First-principles data

Task: estimate the r2SCAN result for BeZnO2 in I-42d (temperature: 300).
Answer: lattice thermal conductivity along c at 300 K by the Boltzmann equation in r2SCAN 23.50 W/(m K)

Task: estimate the r2SCAN result for ScBiTeO6 in P212121 (temperature: 300).
Answer: lattice thermal conductivity along c at 300 K by the Boltzmann equation in r2SCAN 2.29 W/(m K)

Q: What does r2SCAN give for MgPtO3 in R-3 (temperature: 300)?
A: The lattice thermal conductivity along c at 300 K by the Boltzmann equation in r2SCAN is 13.77 W/(m K).